We ran LAK on cubic ZnPd2In in Fm-3m and found that its unit cell volume is 271.2 Å³, its number of formula units Z is 4 and its volume per atom is 16.95 Å³.
We ran PBE on monoclinic Cd2Zn2SiGeS8 in C2/m and found that its unit cell volume is 570.7 Å³ and its number of formula units Z is 2.
When tetragonal LuAg2 in I4/mmm is calculated with rVV10, the unit cell volume is 125.4 Å³, the number of atoms in the cell is 6 and the volume per atom is 20.89 Å³.
We ran SevenNet-0 (machine-learned potential) on monoclinic HfZrTiGeO8 in P2 and found that its unit cell volume is 155.1 Å³ and its number of atoms in the cell is 12.
When low-cristobalite aluminum phosphate is calculated with vdW-DF, the unit cell volume is 330.4 Å³, the number of formula units Z is 4 and the volume per atom is 13.77 Å³.
When rhombohedral Mg2GeSiO6 in R3 is calculated with MACE-MPA-0 (machine-learned potential), the unit cell volume (hexagonal axes) is 286.5 Å³ and the number of atoms in the cell is 30.
When In2ZrCl6 in P-3m1 is calculated with rev-vdW-DF2, the unit cell volume (9 atoms) is 247.0 Å³.
We ran PBE0 on calcite-type aluminum orthoborate in R-3c and found that its unit cell volume (hexagonal axes) is 236.7 Å³ and its number of formula units Z is 6.
When monoclinic SnSi5C6 in Cm is calculated with GFN1-xTB (tight binding), the unit cell volume (24 atoms) is 278.2 Å³.
When orthorhombic Sr3AuPO2 in Pmm2 is calculated with r²SCAN, the unit cell volume (21 atoms) is 438.9 Å³.
When rhombohedral Rb3Sr3IO8 in R-3m is calculated with r²SCAN, the unit cell volume (hexagonal axes) is 896.4 Å³ and the number of atoms in the cell is 45.
When orthorhombic NaBaRh4As4 in Cmmm is calculated with r2SCAN+rVV10, the unit cell volume (Z = 2) is 405.4 Å³.
We ran PBEsol on hexagonal Pd2Ir2GeSi in P-6m2 and found that its unit cell volume is 83.72 Å³ and its number of atoms in the cell is 6.
When cubic NaCdP in F-43m is calculated with PET-MAD-S 1.6 (machine-learned potential), the unit cell volume (12 atoms) is 258.0 Å³.
When Ni2GeO4 in Fd-3m is calculated with r2SCAN+U+rVV10, the unit cell volume is 555.0 Å³, the number of atoms in the cell is 56 and the volume per atom is 9.910 Å³.
When monoclinic Cd3HgSSe3 in Pm is calculated with r2SCAN-L, the unit cell volume is 228.8 Å³ and the number of formula units Z is 1.
When tetragonal CsRbH2Cl4 in I422 is calculated with LAK, the unit cell volume is 441.4 Å³, the number of formula units Z is 2 and the volume per atom is 27.59 Å³.
When Zr2S in P63/mmc is calculated with HSE06, the unit cell volume (6 atoms) is 120.8 Å³.
When Tl2AgRhH6 in P-3m1 is calculated with HISS, the unit cell volume is 143.4 Å³ and the number of formula units Z is 1.
When Sc6Sb5Te in C2/m is calculated with r²SCAN, the unit cell volume (Z = 2) is 610.7 Å³.
We ran r²SCAN on monoclinic Rb2K2PuO6 in C2/m and found that its unit cell volume (Z = 2) is 444.4 Å³ and its volume per atom is 20.20 Å³.
We ran r²SCAN on Al8PAs3Sb4 in C2 and found that its unit cell volume (32 atoms) is 820.3 Å³.
We ran MACE-MPA-0 (machine-learned potential) on ZrAuZn2 in Fm-3m and found that its unit cell volume (Z = 4) is 270.3 Å³.
We ran r2SCAN+rVV10 on monoclinic PbBi4S7 in Cm and found that its unit cell volume is 625.2 Å³ and its number of atoms in the cell is 24.
When Gd2Ge2O7 in P1 is calculated with r²SCAN, the unit cell volume is 859.3 Å³ and the number of atoms in the cell is 66.
When hexagonal LuCuGe in P6_3/mmc is calculated with r2SCAN+SOC, the unit cell volume (6 atoms) is 107.4 Å³.
We ran r²SCAN on Ca3LaSe4 in Cmmm and found that its unit cell volume (16 atoms) is 428.1 Å³.
When cubic V6IrAu in Pm-3 is calculated with SOGGA, the unit cell volume (Z = 1) is 107.6 Å³.
When Pb2SSe in R-3m is calculated with rev-vdW-DF2, the unit cell volume (hexagonal axes) is 346.3 Å³ and the number of formula units Z is 3.
We ran r2SCAN+rVV10 on tetragonal Cs2TlCoICl5 in I4/mmm and found that its unit cell volume (Z = 4) is 1237 Å³.
We ran r2SCAN+rVV10 on orthorhombic K2Zn3Te4 in Ibam and found that its unit cell volume (36 atoms) is 1111 Å³.
When orthorhombic CsCaI3 in Pnma is calculated with r²SCAN, the unit cell volume (20 atoms) is 900.2 Å³.